Simulation summary

When NaRbB2Cl8 (R-3m, No. 166) is calculated with r2SCAN+rVV10, the valence-band separation Ev1 − Ev2 is 0.00 eV.
When TlNaRb2F6 (Fm-3m, No. 225) is calculated with r2SCAN, the valence-band separation Ev1 − Ev2 is 0.00 eV.
We ran r2SCAN on CaPdO3 (Imma) and found that its valence-band separation Ev1 − Ev2 is 0.32 eV.
When ZnPbK2Cl6 (R-3, No. 148) is calculated with r2SCAN+rVV10, the valence-band separation Ev1 − Ev2 is 0.83 eV.
We ran r2SCAN+rVV10 on PbRb3Cl5 (Pnma, No. 62) and found that its valence-band separation Ev1 − Ev2 is 0.00 eV.
We ran r2SCAN on Ca2InVO6 (P21/c) and found that its valence-band separation Ev1 − Ev2 is 0.00 eV.
We ran r2SCAN+rVV10 on BaSeS (Cccm) and found that its valence-band separation Ev1 − Ev2 is 0.15 eV.
We ran r2SCAN+rVV10 on AuLaBaTeS2 (Cmcm, No. 63) and found that its valence-band separation Ev1 − Ev2 is 0.16 eV.
When RbLiZnH4 (P21/m) is calculated with r2SCAN, the valence-band separation Ev1 − Ev2 is 0.00 eV.
When C8H5F (P21/c) is calculated with r2SCAN+rVV10, the valence-band separation Ev1 − Ev2 is 0.00 eV.
When HgKBrF2 (P21/m, No. 11) is calculated with r2SCAN+rVV10, the valence-band separation Ev1 − Ev2 is 0.10 eV.
When Hf2ON2 (P1) is calculated with r2SCAN, the valence-band separation Ev1 − Ev2 is 0.09 eV.
We ran r2SCAN on Ga3KFr2F12 (R-3m, No. 166) and found that its valence-band separation Ev1 − Ev2 is 0.00 eV.
When K2Nb3Cl9 (C2/m) is calculated with r2SCAN+rVV10, the valence-band separation Ev1 − Ev2 is 0.85 eV.
We ran r2SCAN+rVV10 on Cs2MgZnAs2 (Ibam) and found that its valence-band separation Ev1 − Ev2 is 0.00 eV.
We ran r2SCAN on CsNaS2H2 (I4/m, No. 87) and found that its valence-band separation Ev1 − Ev2 is 0.24 eV.
We ran r2SCAN on hexagonal disodium carbonate and found that its valence-band separation Ev1 − Ev2 is 0.00 eV.
We ran r2SCAN on PaTbSr2O6 (P21/c, No. 14) and found that its valence-band separation Ev1 − Ev2 is 0.00 eV.
We ran r2SCAN+rVV10 on CaTl3Cs3Cl8 (R-3m, No. 166) and found that its valence-band separation Ev1 − Ev2 is 0.03 eV.
We ran r2SCAN on LaTeO4Cl (C2/m) and found that its valence-band separation Ev1 − Ev2 is 0.17 eV.
When Ca4AsSe2I (P2/m, No. 10) is calculated with r2SCAN+rVV10, the valence-band separation Ev1 − Ev2 is 0.25 eV.
When LaTlFr2Cl6 (Fm-3m, No. 225) is calculated with r2SCAN+rVV10, the valence-band separation Ev1 − Ev2 is 1.49 eV.
When SbSF (Pnma, No. 62) is calculated with r2SCAN+rVV10, the valence-band separation Ev1 − Ev2 is 0.14 eV.
We ran r2SCAN on silver indium tungsten oxide (P2/c, No. 13) and found that its valence-band separation Ev1 − Ev2 is 0.00 eV.
When K2U3O8(TeO3)2 (P-1) is calculated with r2SCAN, the valence-band separation Ev1 − Ev2 is 0.29 eV.
We ran r2SCAN+rVV10 on C21H16FN (P-1, No. 2) and found that its valence-band separation Ev1 − Ev2 is 0.04 eV.
We ran r2SCAN+rVV10 on Ba4TeSeS2 (P2/m, No. 10) and found that its valence-band separation Ev1 − Ev2 is 0.03 eV.
When InLaS2 (P63/mmc, No. 194) is calculated with r2SCAN+rVV10, the valence-band separation Ev1 − Ev2 is 1.03 eV.
We ran r2SCAN+rVV10 on SeBr3Cl (Pmn21, No. 31) and found that its valence-band separation Ev1 − Ev2 is 0.00 eV.
When CaBiO3 (R3) is calculated with r2SCAN, the valence-band separation Ev1 − Ev2 is 0.86 eV.
We ran r2SCAN+rVV10 on C16H19ClO2S (P-1, No. 2) and found that its valence-band separation Ev1 − Ev2 is 0.00 eV.
When BaAsO2Cl (Cmcm, No. 63) is calculated with r2SCAN, the valence-band separation Ev1 − Ev2 is 1.16 eV.